Simulation summary

Task: estimate the r2SCAN meta-GGA result for VTiMnSe$_{2}$S$_{2}$ [Cm] (remark: without LO-TO splitting).
Answer: maximum zone-center phonon frequency (no LO-TO splitting) 384 1/cm

Q: What does r²SCAN+rVV10 give for PdCaF$_{4}$ [I4/mcm] (remark: without LO-TO splitting)?
A: The maximum zone-center phonon frequency (no LO-TO splitting) is 526 1/cm.